DFT results

Calculations on C12H12Cl4N2O2Pu in P-1 with r2SCAN+rVV10 yield a sizes of spin moments (with spin-orbit coupling, Pu) of 1.47 μB and a net spin moment (with spin-orbit coupling) of 1.85 μB per formula unit.